DFT results

Within HSE06+D3(BJ), TiWS2Te2 (P3m1, No. 156) is found to have a cell volume V (Z = 1) of 123.2 Å³ and a volume per atom of 20.53 Å³.

Within MACE-MPA-0+D3(BJ) (machine-learned potential), Cu2GaBS4 (I-4, No. 82) is found to have a cell volume V of 255.9 Å³ and a number of formula units Z of 2.